DFT results

Sc10Bi5Sb3Te2 (space group Amm2) by PBEsol -> volume of the unit cell 1013 Å³, number of atoms in the cell 40
CdZn₄O₅ (cadmium zinc oxide) (space group R3m) by MACE-MPA-0 (machine-learned potential) -> volume of the unit cell (hexagonal axes) 397.4 Å³, number of formula units Z 3
quartz-type germanium oxide by PET-OMAD-S (machine-learned potential) -> volume of the unit cell 122.4 Å³, number of atoms in the cell 9
CoAgNi4Ga2 (space group I4/mmm) by SevenNet-0 (machine-learned potential) -> volume of the unit cell 197.5 Å³, number of formula units Z 2, volume per atom 12.34 Å³
klockmannite copper monoselenide by PBE -> volume of the unit cell 247.0 Å³, number of formula units Z 6
SrTeO₄ (strontium tellurate) (space group I4₁/a) by r²SCAN -> volume of the unit cell 356.9 Å³, number of atoms in the cell 24, volume per atom 14.87 Å³
CuCrTeO6 (space group P42nm) by r2SCAN+U -> volume of the unit cell 185.8 Å³, number of atoms in the cell 18, volume per atom 10.32 Å³
CsRb2Mg12As9 (space group Cmmm) by HSE06 -> volume of the unit cell (48 atoms) 1274 Å³
ordered Pt₂Ge₀.₅Si₀.₅ (space group P4mm) by LDA -> volume of the unit cell (6 atoms) 90.45 Å³
hexagonal caesium cadmium bromide by r²SCAN -> volume of the unit cell 352.2 Å³, number of formula units Z 2, volume per atom 35.22 Å³
FeIr₃ intermetallic (space group I4/mmm) by HSE06 -> volume of the unit cell (8 atoms) 110.1 Å³
Rb₃NiGe₂O₇ (space group C2/c) by PBE+U -> volume of the unit cell (52 atoms) 987.5 Å³
Ti₃CN₂ (space group Cmmm) by PET-OMat-S (machine-learned potential) -> volume of the unit cell 235.0 Å³, number of atoms in the cell 24, volume per atom 9.793 Å³
Co2PbGe2 (space group P-3m1) by BLYP -> volume of the unit cell 90.43 Å³, number of atoms in the cell 5
Hf2Mo (space group P-3m1) by PBEsol -> volume of the unit cell (Z = 2) 113.2 Å³
blue gold (AuIn₂) by HSE06 -> volume of the unit cell (12 atoms) 285.4 Å³, volume per atom 23.78 Å³
Bi₄O₅S (space group P1) by r2SCAN+rVV10 -> volume of the unit cell (40 atoms) 701.2 Å³
ScRhGa5 (space group P4/mmm) by MS2 -> volume of the unit cell 116.8 Å³, number of atoms in the cell 7
dehydroxylated pyrophyllite (Al₂Si₄O₁₁) by HSE06+D3(BJ) -> volume of the unit cell (17 atoms) 216.6 Å³
NaBaTiBiO₆ (space group F4̄3m) by rMS-RPBEl -> volume of the unit cell (40 atoms) 549.6 Å³, volume per atom 13.74 Å³
SnS₂ (tin(IV) sulfide) (space group Pbca) by PET-MAD-S 1.6 (machine-learned potential) -> volume of the unit cell 524.6 Å³, number of atoms in the cell 24
Bi(SO₃)F (space group P2₁/m) by r2SCAN+rVV10 -> volume of the unit cell 196.2 Å³, number of formula units Z 2
WP (tungsten phosphide) (space group P6̄m2) by PBE -> volume of the unit cell 29.31 Å³, number of atoms in the cell 2
Ag₂TiWO₆ (silver titanium tungsten oxide) (space group R3) by HSE06 -> volume of the unit cell (hexagonal axes, Z = 3) 392.8 Å³
CsGaS2-mC16 (space group C2/c) by r²SCAN -> volume of the unit cell (16 atoms) 504.0 Å³
HgCl (dimercury dichloride) (space group Pm3̄m) by r2SCAN+D3(BJ) -> volume of the unit cell 45.96 Å³, number of atoms in the cell 2
MnNi₄Ge (manganese nickel germanide) (space group C2/m) by PET-OMat-S (machine-learned potential) -> volume of the unit cell (Z = 2) 137.6 Å³
Zn₇PbSi₈Sb₄As₁₂ (space group P1) by r2SCANh -> volume of the unit cell 746.9 Å³, number of formula units Z 1
orthorhombic lanthanum indate (space group Pnma) by vdW-DF2 -> volume of the unit cell (20 atoms) 305.2 Å³
Mn₂Ru₂PtNi₃ intermetallic (space group C2/m) by PBEsol -> volume of the unit cell (Z = 2) 196.5 Å³
Na₂Ag₂IrO₄ (sodium silver iridium oxide) (space group P4₂/m) by r²SCAN -> volume of the unit cell 243.0 Å³, number of formula units Z 2, volume per atom 13.50 Å³
2H delafossite copper gallium oxide by r²SCAN -> volume of the unit cell 87.52 Å³, number of atoms in the cell 8